PBEsol run on TiAl2 (Cmcm, No. 63) finished: D_calc = 3.562 g cm⁻³, mean nearest-neighbour (NN) spacing = 2.722 Å, lattice constant a = 3.936 Å, b-axis lattice constant = 12.84 Å, c lattice constant = 3.758 Å, average distance from the Al site to the atoms in its nearest-neighbour shell = 2.809 Å; vs experimental value: TiAl2 (I41/amd): density 3.512 g/cm³ (X-ray density)
r2SCAN+rVV10 run on post-perovskite sodium magnesium fluoride finished: D_calc = 3.22 g cm⁻³, energy above the convex hull of competing phases = 26 meV atom⁻¹, cohesion energy = 4.64 eV atom⁻¹; vs experimental value: NaMgF3 (neighborite, perovskite type, Pcmn, Pnma): density 3.058 g/cm³ (X-ray density)
r2SCAN run on Be5AlC3 (R-3m) finished: D_calc = 2.56 g cm⁻³, cohesion energy = 5.29 eV atom⁻¹
r2SCAN run on EuCdSi (P6_3/mmc, No. 194) finished: D_calc = 6.60 g cm⁻³, cohesion energy = 3.10 eV atom⁻¹, electronic DOS g(EF) = 0.31 per eV per atom
r2SCAN run on Sr2PbHf2O7 (I4/mmm, No. 139) finished: D_calc = 7.97 g cm⁻³, energy above the convex hull of competing phases = 109 meV atom⁻¹, cohesion energy = 6.40 eV atom⁻¹
r2SCAN run on Ti2NbRh (P4/mmm, No. 123) finished: D_calc = 7.59 g cm⁻³, energy above the convex hull of competing phases = 50 meV atom⁻¹, cohesion energy = 5.76 eV atom⁻¹, electronic DOS g(EF) = 1.02 per eV per atom
r2SCAN run on Zr2MnH6 (I4/mmm, No. 139) finished: D_calc = 5.26 g cm⁻³, cohesion energy = 3.62 eV atom⁻¹, electronic DOS g(EF) = 0.163 per eV per atom
r2SCAN+D4 run on SiAsCl2 (C2/m, No. 12) finished: D_calc = 2.74 g cm⁻³, energy above the convex hull of competing phases = 51 meV atom⁻¹
r2SCAN+rVV10 run on CsLiF2 (C2/c) finished: D_calc = 4.29 g cm⁻³, energy above the convex hull of competing phases = -4 meV atom⁻¹, cohesion energy = 4.11 eV atom⁻¹
PBE run on CuInHfS3 (Cmcm, No. 63) finished: D_calc = 5.87 g cm⁻³, energy above the convex hull of competing phases = 17 meV atom⁻¹, cohesion energy = 4.52 eV atom⁻¹
r2SCAN run on Mn(SeO3)2 (manganese(IV) selenite) (P2_1/c, No. 14) finished: D_calc = 4.08 g cm⁻³, energy above the convex hull of competing phases = -60 meV atom⁻¹, cohesion energy = 4.01 eV atom⁻¹
r2SCAN+rVV10 run on Ba2AuAs (R-3m, No. 166), treated as non-magnetic finished: D_calc = 6.15 g cm⁻³, cohesion energy = 3.89 eV atom⁻¹
PBE run on Li2MoO4 (lithium molybdate) (Fddd, No. 70) finished: D_calc = 2.59 g cm⁻³, energy above the convex hull of competing phases = 26 meV atom⁻¹, cohesion energy = 5.33 eV atom⁻¹; vs experimental value: Li2MoO4 (R-3): density 3.03 g/cm³ (single crystal)
r2SCAN+rVV10 run on LiCl3 (Pnma, No. 62) finished: D_calc = 1.84 g cm⁻³, energy above the convex hull of competing phases = 63 meV atom⁻¹, cohesion energy = 2.49 eV atom⁻¹
r2SCAN run on Li3Mo2N4 (P3m1, No. 156) finished: D_calc = 5.28 g cm⁻³, cohesion energy = 4.63 eV atom⁻¹, electronic DOS g(EF) = 0.18 per eV per atom
r2SCAN run on CoFe2Se4 (P2/c) finished: D_calc = 4.84 g cm⁻³, cohesion energy = 3.78 eV atom⁻¹, electronic DOS g(EF) = 0.152 per eV per atom
r2SCAN run on LaIrF6 (R-3m, No. 166) finished: D_calc = 7.27 g cm⁻³, energy above the convex hull of competing phases = 61 meV atom⁻¹, cohesion energy = 5.00 eV atom⁻¹
r2SCAN run on Ag2Se (Cmcm) finished: D_calc = 7.13 g cm⁻³, energy above the convex hull of competing phases = 18 meV atom⁻¹, cohesion energy = 2.87 eV atom⁻¹; vs experimental value: Ag2Se (P212121): density 8 g/cm³, cohesive energy 2.91 eV per atom (heats of formation)
r2SCAN+rVV10 run on SrCd2I6 (P-31m, No. 162) finished: D_calc = 5.04 g cm⁻³, energy above the convex hull of competing phases = 25 meV atom⁻¹, cohesion energy = 2.58 eV atom⁻¹
r2SCAN run on Ba3La2Co3Te4 (R-3m, No. 166) finished: D_calc = 5.67 g cm⁻³, energy above the convex hull of competing phases = 75 meV atom⁻¹, cohesion energy = 4.40 eV atom⁻¹, electronic DOS g(EF) = 0.29 per eV per atom
PBE run on CoRhIn2 (P4/mmm) finished: D_calc = 10.02 g cm⁻³, energy above the convex hull of competing phases = 131 meV atom⁻¹, cohesion energy = 3.96 eV atom⁻¹, electronic DOS g(EF) = 0.43 per eV per atom
r2SCAN run on CsK2Ho(PO4)2 (P-3m1, No. 164) finished: D_calc = 4.28 g cm⁻³, energy above the convex hull of competing phases = -8 meV atom⁻¹
r2SCAN+rVV10 run on RbNaAu2 (I4/mcm) finished: D_calc = 7.50 g cm⁻³, energy above the convex hull of competing phases = 156 meV atom⁻¹, cohesion energy = 2.52 eV atom⁻¹
r2SCAN run on MgMnS2 (R-3m, No. 166) finished: D_calc = 3.37 g cm⁻³, energy above the convex hull of competing phases = 36 meV atom⁻¹, cohesion energy = 4.07 eV atom⁻¹